Calculated properties

Within r2SCAN, MnFeSn4 in I422, No. 97 is found to have an elastic shear modulus of 51.1 GPa, an E of 122 GPa, a Poisson's ratio σ of 0.20, a ρ of 8.10 g/cm³, a K of 67.5 GPa and a universal anisotropy index A^U of 0.18.
LiGaTeS in I212121, No. 24 was studied in r²SCAN+rVV10, where its elastic shear modulus equals 20 GPa and its E equals 51 GPa.